1. Mn₃B₂O₆ in Pnnm: DFT (PBEsol) (remark: not the ground state) largest local magnetic moment (spin contribution) 4.307 Bohr magnetons
2. Cr2TiW2N5 in P3m1, +2% biaxial strain in the (0001) plane: HSE06 hybrid DFT (remark: doubtful) largest local magnetic moment (spin contribution) 2.265 Bohr magnetons
3. CdZnCr₃O₈ in P6₃mc: PBE+U largest local magnetic moment (spin contribution) 2.300 Bohr magnetons
4. Cs₂MoOBr₅ in I4mm, +3% (001) biaxial strain: AM05 largest local magnetic moment (spin contribution) 0.839 Bohr magnetons, E_strain 2.244 meV/atom, average in-plane stress (tensile positive) 0.330 GPa
5. Cs₂MnBr₆, (111) film, thickness t ≈ 12 Å (ordered-cell indices), Tl substitution at the outermost Cs sites: HSE06 hybrid DFT largest local magnetic moment (spin contribution) 3.454 Bohr magnetons
6. Cs2NaMnH6 in P-3m1, +3% biaxial strain in the (0001) plane: AM05+SOC largest local magnetic moment (spin contribution) 2.124 Bohr magnetons, max. abs. orbital moment on a single atom 0.074 Bohr magnetons
7. Ba₂HfMnO₆ in Fm-3m: WC (remark: not the ground state) largest local magnetic moment (spin contribution) 2.594 Bohr magnetons
8. double perovskite Sr₂CrNbO₆, in the ferromagnetic phase: DFT (PBEsol) largest local magnetic moment (spin contribution) 2.592 Bohr magnetons
9. DyVO4 in I41/amd: DFT (PBEsol) largest local magnetic moment (spin contribution) 4.873 Bohr magnetons [experimental value: ordered moment = 9 μB (for Dy, 1.85 K)]
10. InMgTiCl₆ in P312, lattice fixed to that of InCdTiCl₆: TASK largest local magnetic moment (spin contribution) 0.863 Bohr magnetons
11. molybdenum trichloride (MoCl₃) in R-3c: PBE0 (remark: not the ground state) largest local magnetic moment (spin contribution) 2.345 Bohr magnetons
12. La₂FeAlO₆ in I4/m: OFR2 (remark: not the ground state) largest local magnetic moment (spin contribution) 3.976 Bohr magnetons
13. Na₂LiTiCl₆ in P-3m1: DFT (PBEsol) largest local magnetic moment (spin contribution) 0.820 Bohr magnetons
14. Mn₂SnS₄ in Cmmm, +2.25% [010]/[100] shear strain: AM05 largest local magnetic moment (spin contribution) 4.186 Bohr magnetons
15. iron(III) antimonate (FeSbO₄) in I4₁md, +1.2% (001) biaxial strain: DFT (PBEsol) (remark: doubtful: the result may have an error that comes from the set-up or the analysis) largest local magnetic moment (spin contribution) 3.693 Bohr magnetons
16. MnSn2TaO8 in Cmm2: r2SCAN meta-GGA largest local magnetic moment (spin contribution) 3.501 Bohr magnetons, relative energy vs. Cmmm ordering 8.695 meV/atom
17. K₂NiBr₄ in I4/mmm: HSE06 hybrid DFT largest local magnetic moment (spin contribution) 1.700 Bohr magnetons
18. C₃₂H₂₂CuN₈O₄S₄ in P1, at 2 GPa: PBEsol+D3(BJ) largest local magnetic moment (spin contribution) 0.315 Bohr magnetons
19. Nb3Ni5Sb5 in C2, neutral Ni-on-Nb antisite (site 2 of 2), 26-atom cell: PBEsol+SOC largest local magnetic moment (spin contribution) 0.353 Bohr magnetons, max. abs. orbital moment on a single atom 0.042 Bohr magnetons
20. Rb₄IrO₄ in I4/m, (100)-oriented surface, 4.1 Å thick: r2SCAN meta-GGA (remark: not the ground state) largest local magnetic moment (spin contribution) 1.331 Bohr magnetons
21. CuCr4AlSe8 in F-43m: r2SCAN meta-GGA largest local magnetic moment (spin contribution) 3.159 Bohr magnetons
22. MoTlOCl₄ in C2, under uniaxial strain of +3% in the [001] direction: TASK largest local magnetic moment (spin contribution) 0.957 Bohr magnetons
23. Sr₃MnN₃ in P6₃/m, -1% (0001) biaxial strain: HSE06 hybrid DFT largest local magnetic moment (spin contribution) 1.859 Bohr magnetons
24. FeCd₂Ag in P4/mmm: HSE06 hybrid DFT (remark: doubtful: the cells may differ in a second way, such as a distortion that only some of them made, so their differences needn't come from the stated change) largest local magnetic moment (spin contribution) 3.360 Bohr magnetons
25. BaSr₂CrF₈ in P-1, (110)-oriented surface, 10.6 Å thick: DFT (PBEsol) largest local magnetic moment (spin contribution) 3.168 Bohr magnetons
26. AlVO₃ in C2/m: AM05 largest local magnetic moment (spin contribution) 1.857 Bohr magnetons
27. CrTlF₆ in R-3: HSE06 hybrid DFT largest local magnetic moment (spin contribution) 1.128 Bohr magnetons
28. Fr₂PdBr₆ in Fm-3m, Cu_Pd, sublattice concentration 1/4: HLE16 largest local magnetic moment (spin contribution) 0.403 Bohr magnetons
29. ScFeCr₂O₆ in R3: MS-PBEl (remark: not the ground state) largest local magnetic moment (spin contribution) 4.130 Bohr magnetons
30. Gd₆CoPt₇ in R-3: PBE+U largest local magnetic moment (spin contribution) 6.920 Bohr magnetons
31. MnS₆F₂ in C2/m: rev-vdW-DF2 largest local magnetic moment (spin contribution) 4.459 Bohr magnetons
32. ZrCrSb in Pnma, under uniaxial strain of +1.6% in the [010] direction: DFT (PBEsol) largest local magnetic moment (spin contribution) 2.516 Bohr magnetons, E_strain 1.657 meV/atom, applied uniaxial stress (σ > 0 for tension) 1.759 GPa